We ran DFT (r2SCAN) on Ir2V2Ca [I4/mmm] and found that its unit cell volume (10 atoms) is 182.0 Å³.